Formula	Symmetry	Functional	Result
C5FeO5	C2/c	rVV10	unit cell volume (Z = 4) 666.8 Å³
intermetallic IrCo2CuAl4	R-3m	r2SCAN	unit cell volume (hexagonal axes, 24 atoms) 294.7 Å³; volume per atom 12.28 Å³
cubic BaTiO3	Pm-3m	WC	unit cell volume 62.84 Å³; number of formula units Z 1
intermetallic BaCuIn	P-6m2	PET-MAD-S 1.6 (machine-learned potential)	unit cell volume (3 atoms) 90.27 Å³